Simulation summary

HSE06+D3 gives tetradymite-type Bi2Se2Te a unit cell volume (hexagonal axes, 15 atoms) of 463.9 Å³ and a volume per atom of 30.93 Å³.
MACE-MPA-0 (machine-learned potential) gives Li2Al2Se3S in Pm a unit cell volume (8 atoms) of 182.9 Å³.
PET-OMAD-S (machine-learned potential) predicts that Hf2TiN in Cmmm has a unit cell volume (8 atoms) of 128.1 Å³ and a volume per atom of 16.01 Å³.
r2SCAN meta-GGA predicts that Rb4IrO5 in I4 has a unit cell volume (20 atoms) of 398.2 Å³ and a volume per atom of 19.91 Å³.
r2SCAN meta-GGA predicts that Ba8MgIn2 in C2/m has a unit cell volume (Z = 2) of 1071 Å³ and a volume per atom of 48.66 Å³.
r2SCAN meta-GGA gives PbPtO4 in I41md a unit cell volume of 297.5 Å³ and a number of atoms in the cell of 24.
AM05 gives SrCaAl in P4/nmm a unit cell volume (Z = 2) of 209.0 Å³.
HSE06 hybrid DFT gives rhombohedral LaGaO3 a unit cell volume (hexagonal axes) of 352.5 Å³ and a number of formula units Z of 6.
PET-OMat-S (machine-learned potential) gives Ta2CrCu in P4/mmm a unit cell volume of 60.13 Å³ and a number of formula units Z of 1.
DFT (PBEsol) gives Ir3Co4 in R-3m a unit cell volume (hexagonal axes, 21 atoms) of 258.0 Å³ and a volume per atom of 12.29 Å³.
r²SCAN+rVV10 gives Y4CI5 in C2/m a unit cell volume (20 atoms) of 607.6 Å³ and a volume per atom of 30.38 Å³.
r2SCAN meta-GGA gives D023 MnPd3 a unit cell volume (Z = 4) of 237.8 Å³.
rVV10 gives InGa5TeSe5 in Cm a unit cell volume of 662.1 Å³ and a number of atoms in the cell of 24.
r2SCAN meta-GGA gives Sn3Ge in Pmc21 a unit cell volume (8 atoms) of 256.0 Å³ and a volume per atom of 32.00 Å³.
revTPSS predicts that CrB-type CaSi in Cmcm has a unit cell volume of 188.2 Å³ and a number of formula units Z of 4.
r²SCAN+rVV10 gives ZnTe2 in P-421m a unit cell volume (6 atoms) of 188.5 Å³.
DFT (PBEsol) predicts that Ti2TaCu in I4/mmm has a unit cell volume (Z = 4) of 249.2 Å³.
WC predicts that delafossite CuAlO2 in R-3m has a unit cell volume (hexagonal axes) of 119.6 Å³ and a number of atoms in the cell of 12.
r2SCAN meta-GGA predicts that Ca8Mn15SiBP15 in P1 has a unit cell volume (40 atoms) of 766.4 Å³.
vdW-DF-cx gives rock-salt SnSe in Fm-3m a unit cell volume (Z = 4) of 213.8 Å³.
HSE06 hybrid DFT gives WNb in P21/m a unit cell volume (4 atoms) of 66.39 Å³.
r2SCAN meta-GGA predicts that RbLiMgS2 in I-4m2 has a unit cell volume (Z = 2) of 233.6 Å³ and a volume per atom of 23.36 Å³.
DFT-LDA gives NiPt in Pm-3m a unit cell volume (Z = 1) of 24.86 Å³ and a volume per atom of 12.43 Å³.
AM05 predicts that Zr6RuSe2 in P-62m has a unit cell volume (9 atoms) of 173.2 Å³.
r2SCAN meta-GGA predicts that MgCd4S3Se2 in C2/m has a unit cell volume of 418.2 Å³ and a number of formula units Z of 2.
DFT (PBEsol) gives PtGa in P63/mmc a unit cell volume of 66.66 Å³, a number of formula units Z of 2 and a volume per atom of 16.66 Å³.
DFT (PBE) predicts that Li3NbS2Te2 in Cmm2 has a unit cell volume (16 atoms) of 428.8 Å³ and a volume per atom of 26.80 Å³.
HSE06 hybrid DFT gives Ir2CoNi in I-4m2 a unit cell volume of 97.06 Å³ and a number of atoms in the cell of 8.
DFT (PBE) predicts that TiCo2PdSi8 in P4/mmm has a unit cell volume of 174.7 Å³ and a number of formula units Z of 1.
MS2 predicts that Mg3CrO6 in R3 has a unit cell volume (hexagonal axes, 30 atoms) of 297.2 Å³.
SevenNet-0 (machine-learned potential) predicts that Sn3AsO4F3 in R3 has a unit cell volume (hexagonal axes, Z = 3) of 654.7 Å³.
r²SCAN+rVV10 gives CoPtW2P4 in P-3m1 a unit cell volume of 111.7 Å³, a number of atoms in the cell of 8 and a volume per atom of 13.96 Å³.